DFT results

We ran an optimally tuned hybrid (PBE-based, with a spin-orbit correction) on PbNb2O6 [C2/c] and found that its theoretical E_g,dir − E_g,fund (OT hybrid functional) is 0.02 eV.